r2SCAN+rVV10 run on tetragonal DyAgTe2 (space group P-42_1m, no. 113) (remark: 4f levels left out) finished: computed band gap Eg = 1.1 eV
r2SCAN run on Ruddlesden-Popper Sr3Fe2O7, (103) surface plane, O-terminated, with a half layer of Sr and FeO beneath finished: shift of the outer O atoms toward the vacuum, relative to the slab midplane = -0.24 angstrom
r2SCAN with HSE06 band edges run on monoclinic Cu2MgSiSeS3 (space group Cm, no. 8), phosphorus at the silicon position (P(Si)) finished: transition level ε(+1/0) measured from the VBM = 1.56 eV, transition level ε(+1/0) measured down from the CBM = 1.12 eV, transition level ε(0/−1) measured from the VBM = 1.69 eV, transition level ε(0/−1) measured down from the CBM = 1.00 eV, transition level ε(−1/−2) measured from the VBM = 2.42 eV, transition level ε(−1/−2) measured down from the CBM = 0.26 eV
r2SCAN run on triclinic Ba10(O2)(PO4)6 (space group P-1, no. 2) finished: modulus of rigidity = 30 GPa, modulus of elasticity in tension = 77 GPa